DFT results

Task: estimate the DFT (r2SCAN) result for ScMnSi (P4/nmm).
Answer: average QTAIM atomic volume of Sc 11.9 Å^3, average QTAIM atomic volume of Mn 13.3 Å^3 and average QTAIM atomic volume of Si 24.9 Å^3